DFT results

formula & symmetry & case & theory & result \\
\hline
Ga1 Ir1 La1 O6 & P$\bar{3}$1c, #163 & absolute temperature 300 K & r2SCAN & κ$_{L}$ along a 3.8 W/(m K); κ$_{ph}$ ∥ b 3.8 W/(m K); κ$_{L}$ along c 3.3 W/(m K) \\
LiMoRuGa & F-43m & - & r2SCAN & volume per atom 13.5 Å³ per atom \\